Calculated properties

With DFT-PBEsol, we obtain for cubic boron arsenide (F4̄3m) (uniaxial strain ε = +1.6% along [001]) a bulk modulus of 135 GPa. As measured, unstrained BAs (cubic, F-43m) has a bulk modulus of 142 GPa (single crystal).
Calculations on ordered Hf₀.₅Ti₀.₅C(110) (P4/mmm) (4.5 Å thick film) with DFT-PBE (remark: doubtful) yield a D(E) averaged from about 0.2 eV below to about 0.2 eV above E_F of 0.083 states/eV per atom.
Calculations on AlBP₂ (P3m1) with DFT-PBEsol yield a bulk modulus of 108 GPa.
Calculations on LiIrAl₂ (Fm3̄m) with DFT-PBE yield a bulk modulus of 137 GPa.